Calculated properties

We ran DFT-r2SCAN on WMn2B4 in Immm and found that its modulus of rigidity is 210 GPa and its E is 503 GPa. When ScTiGa2 in P4/mmm is calculated with DFT-r2SCAN, the modulus of rigidity is 60.2 GPa, the E is 151 GPa, the Poisson ratio (ν) is 0.25, the theoretical density is 5.71 g/cm^3, the bulk modulus of elasticity is 102 GPa and the universal anisotropy is 0.88.